Simulation summary

epsilon-HfH2 by r²SCAN -> cell volume V 51.60 Å³, number of formula units Z 2
BaFBr in Pnma by MS0 -> volume of the conventional unit cell 382.2 Å³, number of formula units Z 4
InSb3Te6 in P2_1/m by HSE06+D3 -> unit cell volume (20 atoms) 629.0 Å³
Pd2Cu3Ga8 in Cmmm by r²SCAN -> unit-cell volume 409.2 Å³, number of formula units Z 2, volume per atom 15.74 Å³
LiRhIn2 in Fm-3m by rSCAN -> conventional cell volume (Z = 4) 270.3 Å³
Sr2ThF8 in I4/mmm by r²SCAN -> unit-cell volume (22 atoms) 387.9 Å³
Ba5P4 in Cmce by r2SCAN+rVV10 -> unit-cell volume 1162 Å³, number of atoms in the cell 36
ZrN in P6_3/mmc by MACE-MPA-0 (machine-learned potential) -> cell volume V (4 atoms) 50.26 Å³